{"compound": "Ba-Ga-Sn compound BaGa₃Sn", "space_group": "No. 107", "method": "r2SCAN+rVV10, with independent particles", "film's extinction coefficient k at 193 nm": 2.09, "film's refractive index n at 193 nm": 0.66}
{"compound": "chromium nitride (Cr₅N₆)", "space_group": "No. 193", "method": "r2SCAN meta-GGA", "electrons per atom (filled shells, Cr 3d)": 4.4, "band centre from the Fermi level (filled shells, Cr 3d) [eV]": -3.29, "electrons per atom (filled shells, N 2p)": 4.0, "band centre from the Fermi level (filled shells, N 2p) [eV]": -4.79}
{"compound": "tungsten platinum germanide (WPtGe)", "space_group": "No. 62", "method": "r2SCAN meta-GGA", "Poisson's ratio (Hill average)": 0.370, "longitudinal speed of sound in a polycrystal [km/s]": 4.516, "transverse speed of sound in a polycrystal [km/s]": 2.053, "elastic Debye temperature [K]": 278.1}
{"compound": "scandium hafnium indium carbide (Sc₂HfInC)", "space_group": "No. 123", "system": "uniaxially strained by +1.5% along [110], zero transverse strain", "method": "MACE-MPA-0 (machine-learned potential)", "remark": "without LO-TO splitting", "top optical phonon [cm-1]": 368}
{"compound": "aluminum zirconium nitride (AlZr₃N₂)", "space_group": "No. 194", "method": "anisotropic Eliashberg theory in r2SCAN", "superconducting temperature by anisotropic Eliashberg theory in r2SCAN [K]": 1.4}
{"compound": "Ni-Zn-Sn compound NiZnSn", "space_group": "No. 129", "method": "r2SCAN meta-GGA", "resistivity times mean free path along worst axis [×10⁻¹⁶ Ω m²]": 10.1}
{"compound": "C₄H₁₀CuN₂O₄", "space_group": "No. 12", "method": "r2SCAN+rVV10", "field gradient Vzz (N) [×10²¹ V/m²]": -4.54, "field gradient's asymmetry (N)": 0.02, "quadrupole coupling size (N) [MHz]": 2.25, "highest NQR line (N) [MHz]": 1.70, "field gradient Vzz (Cu) [×10²¹ V/m²]": -8.10, "field gradient's asymmetry (Cu)": 0.84}
{"compound": "NiₓZn₁₋ₓTiO₃ (x = 0.125)", "space_group": "No. 148", "system": "random-alloy phase", "method": "r2SCAN+U", "mean sizes of spin moments in atomic spheres (Ni) [μB]": 1.70}
{"compound": "Fe-Co compound Fe₉Co₇", "space_group": "No. 221", "method": "r2SCAN meta-GGA", "nearest neighbours (Fe–Co) [Å]": 2.45, "nearest neighbours (Fe–Fe) [Å]": 2.46}
{"compound": "BaPtSbO₆", "space_group": "No. 149", "method": "r2SCAN meta-GGA", "elastic constant (C11) [GPa]": 191, "elastic constant (C12) [GPa]": 104, "elastic constant (C13) [GPa]": 56.9, "elastic constant (C33) [GPa]": 109, "elastic constant (C44) [GPa]": 33.4, "elastic constant (C15) [GPa]": 15.3}
{"compound": "KHgCoCl5", "space_group": "C2/c", "method": "r2SCAN+U+rVV10", "energy above hull [meV/atom]": 41, "density [g/cm³]": 3.70, "formation energy with spin-orbit coupling [eV/atom]": -1.221}
{"compound": "amorphous Si63Ca37 oxide", "method": "r2SCAN+rVV10", "remark": "a learned potential made the glass", "harmonic heat capacity (100 K) [J/(g K)]": 0.288, "harmonic heat capacity (150 K) [J/(g K)]": 0.440, "harmonic heat capacity (200 K) [J/(g K)]": 0.560, "harmonic heat capacity (250 K) [J/(g K)]": 0.655, "harmonic heat capacity (300 K) [J/(g K)]": 0.732, "harmonic heat capacity (400 K) [J/(g K)]": 0.846}
{"compound": "zirconium tantalum carbide (Zr₃Ta₂C₅)", "space_group": "No. 166", "method": "r2SCAN meta-GGA", "bulk modulus [GPa]": 273}
{"compound": "strontium vanadium hydride (Sr₂VH₆)", "space_group": "No. 225", "method": "r2SCAN meta-GGA", "volume [Å³/atom]": 12.6}
{"compound": "lanthanum zinc silicide (LaZn₄Si₃)", "space_group": "No. 123", "method": "r2SCAN meta-GGA", "mean Bader basin volume (La) [Å³]": 21.9, "mean Bader basin volume (Zn) [Å³]": 15.2, "mean Bader basin volume (Si) [Å³]": 20.1}
{"compound": "ScUS3", "space_group": "Cmcm", "method": "r2SCAN meta-GGA", "mean electron mass [m_e]": 2.30}
{"compound": "barium cerium niobate (Ba₂CeNbO₆)", "space_group": "No. 12", "method": "HSE06 hybrid DFT", "sizes of the largest moments within atomic spheres (Ce) [μB]": 0.93}
{"compound": "CoIrAg14", "space_group": "Cmmm", "method": "DFT-LDA", "remark": "doubtful: it includes the strain energy of another functional's geometry", "energy of formation [eV/atom]": 0.19}
{"compound": "zinc indium sulfide (Zn₅In₂S₈)", "space_group": "No. 119", "method": "r2SCAN meta-GGA", "largest shear thickness coupling k2 [%]": 0.5, "largest clamped film e31f [C/m²]": 0.14, "largest harvesting figure [GPa]": 0.22}
{"compound": "potassium sodium manganese fluoride (K₂NaMnF₆)", "space_group": "No. 139", "method": "HSE06 hybrid DFT", "calculated least direct gap [eV]": 3.59}
{"compound": "Cu(001) on Ga-ended Ti2GaC(0001) (211 MAX structure)", "method": "r2SCAN+rVV10", "work of separation [J/m²]": 3.23, "work of adhesion (at most twice the metal's surface energy) [J/m²]": 3.23, "contact angle [degrees]": 53, "spacing [Å]": 1.87}
{"compound": "vanadium boride (V₃B₄)", "space_group": "No. 71", "system": "Vac(V)× center, Wyckoff position 2a at (0, 0, 0), V-rich limit", "method": "r2SCAN meta-GGA", "defect formation energy [eV]": 3.58}
{"compound": "Ba₂SiSe₄", "space_group": "No. 11", "system": "Si(Se) center, Wyckoff 2e, x = 0.59, y = 0.25, z = 0.36", "method": "r2SCAN+rVV10 with HSE06 band edges", "emission width at 300 K (hole capture at charge -1) [eV]": 0.37}
{"compound": "Zn₃Mo₂O₉(001) on a CaWO₄(001) substrate", "method": "r2SCAN+rVV10 with HSE06 band edges", "valence offset (film less substrate) [eV]": 1.15, "conduction offset (film less substrate) [eV]": -0.02}